Simulation summary

formula & space group & functional & density of states within about 0.2 eV of the Fermi energy [states/eV per atom] \\
\hline
Ti3CN2 & P-3m1 & PBE & 0.396 \\